DFT results

compound; symmetry; case; method; remark; result
Mg14AlSb; P-6m2; -; r2SCAN meta-GGA; -; "colour CIELAB (L*) 94; colour CIELAB (a*) 0.00; colour CIELAB (b*) 0.00; colour CIELAB (C*) 0.00"
TbOs2Si2; I4/mmm, no. 139; -; HSE06 hybrid DFT; -; theoretical band gap 0.0 eV
LaCuZnP2; P3m1; holes; HSE06 + SOC; -; "Seebeck coefficient at 300 K (doping 1e+18 per cm³) 429 μV/K; Seebeck coefficient at 300 K (doping 1e+19 per cm³) 238 μV/K; Seebeck coefficient at 300 K (doping 1e+20 per cm³) 100 μV/K; Seebeck coefficient at 300 K (doping 1e+21 per cm³) 39 μV/K"
AgCuGeSe3; Cc, no. 9; copper-on-germanium antisite (Cu_Ge), in the growth limit that most favours this defect; r2SCAN with HSE06 band edges; further charges may be stable; "formation energy with Fermi level at valence band top (charge -1) 1.25 eV; formation energy with Fermi level at valence band top (charge -2) 2.14 eV"
FrCaI3; P63/mmc; -; r2SCAN+rVV10; -; distance to the next valence band 0.01 eV
V2Nb2CN3; P4mm, no. 99; -; r2SCAN meta-GGA; -; volume 10 Å³/atom
CmO2; Fm-3m, no. 225; -; r2SCAN meta-GGA; -; theoretical whole band gap of the insulating spin 3.90 eV
amorphous Nb37Al35La28 oxide; -; -; r2SCAN+rVV10; a learned potential made the glass; "harmonic heat capacity (500 K) 0.557 J/(g K); harmonic heat capacity (600 K) 0.578 J/(g K)"
CrP4 (chromium tetraphosphide); C2/m, no. 12; -; r2SCAN meta-GGA; -; energy of formation -0.3 eV/atom
TlInO3; R-3, no. 148; -; r2SCAN meta-GGA; -; "energy above hull 25 meV/atom; cohesive energy 3.89 eV/atom; density 9.00 g/cm³; formation energy with spin-orbit coupling -1.271 eV/atom"
SrCaCoAlO5; P2_12_12_1, no. 19; -; r2SCAN meta-GGA; -; theoretical band gap 0.8 eV
Cd4Te2SeS; I-42m; F on Te's site; HSE06 hybrid DFT; further charges may be stable; "transition level above valence band (+1/-1) 1.33 eV; transition level below conduction band (+1/-1) 0.05 eV"
FePd6Sn; P4/mmm, no. 123; -; r2SCAN meta-GGA; -; sizes of spin moments (with spin-orbit coupling, Fe) 3.62 μB
YRh3As; I4mm, no. 107; -; r2SCAN meta-GGA; -; "states at the Fermi level per eV per atom of its element (Y 4d) 0.24; states at the Fermi level per eV per atom of its element (Rh 4d) 0.50; states at the Fermi level per eV per atom of its element (As 4s) 0.032; states at the Fermi level per eV per atom of its element (As 4p) 0.22"
Rh4CuAl5; P4/mmm; -; r2SCAN meta-GGA; -; "field gradient Vzz (Cu) -1.35 ×10²¹ V/m²; field gradient's asymmetry (Cu) 0.00; quadrupole coupling size (Cu) 7.16 MHz; highest NQR line (Cu) 3.58 MHz"
Cs3Pr2PmS6; C2/m, no. 12; zirconium dopant on a promethium site (Zr_Pm), in the growth limit that most favours this defect; r2SCAN+rVV10 with HSE06 band edges; further charges may be stable; formation energy with Fermi level in mid gap -0.46 eV
MgHfAl; P3, no. 143; -; r2SCAN meta-GGA; -; "density 6.51 g/cm³; energy above competing phases 41 meV/atom; cohesive energy 4.16 eV/atom; states at Fermi level 0.43 per eV per atom"
Ba4PdP2; I-42d; -; r2SCAN+rVV10; without LO-TO splitting; top optical phonon 221 cm-1
orthorhombic yttrium fluoride; Pnma, no. 62; lithium at an interstitial site (Li_i); DD-RSH-CAM; further charges may be stable; emission width at 300 K (hole capture at charge 0) 0.78 eV
AgZnPS4; I-4, no. 82; absolute temperature 300 K; r2SCAN meta-GGA; -; "lattice thermal conductivity (a) 1.8 W/(m K); lattice thermal conductivity (b) 1.8 W/(m K); lattice thermal conductivity (c) 1.9 W/(m K)"
Ir2ZnAl2; P-3m1, no. 164; -; r2SCAN meta-GGA; -; volume 15 Å³/atom
Sc3Rh2Pd; P4/mmm, no. 123; -; r2SCAN meta-GGA; -; "field gradient Vzz (Rh) 2.06 ×10²¹ V/m²; field gradient's asymmetry (Rh) 0.00"
ScCoPtSn; F-43m, no. 216; -; r2SCAN meta-GGA; -; "magnetisation 0.34 T; spin polarisation at Fermi level 46 %"
Y2RuZn4(100) slab; P4/nmm, no. 129; outermost layer 2 Zn, subsurface Y2Ru; r2SCAN meta-GGA; -; work function 4.0 eV